First-principles data

| crystal | space group | theory | total magnetic moment per formula unit [μB] |
|---|---|---|---|
| CrTiMoO6 | P21/c | r²SCAN+U | 4.00 |
| ThPdSn | F-43m | r2SCAN | 0.00 |